First-principles data

formula & space group & theory & gravimetric O₂ uptake in the first step [%] \\
\hline
InGaS₃ & Cc & DFT-r2SCAN & 8.5 \\